First-principles data

MnI2 (space group P-3m1); r2SCAN0; cell volume (Z = 1): 107.6 Å³; volume per atom: 35.85 Å³
Hf-Pd-Pb compound HfPdPb (space group F-43m, No. 216); DFT (LDA); cell volume (12 atoms): 250.5 Å³
ZrSe2 (space group R3m); r2SCAN+rVV10; cell volume (hexagonal axes, Z = 3): 230.1 Å³
Co-Pd compound CoPd (space group P6_3/mmc, No. 194); EAM (force field); cell volume (4 atoms): 52.70 Å³
NaCl-type baria; DFT-PBEsol; cell volume (Z = 4): 165.4 Å³
RuGe (ruthenium germanide) (space group Pm-3m, No. 221); DFT-PBEsol; cell volume (Z = 1): 27.01 Å³; volume per atom: 13.50 Å³
BaSrSc4O8 (barium strontium scandium oxide) (space group P-31m, No. 162); DFT (LDA); cell volume: 221.1 Å³; number of formula units Z: 1
Sn4SiGe3 (space group Pm, No. 6); DFT-PBEsol; cell volume: 229.0 Å³; number of formula units Z: 1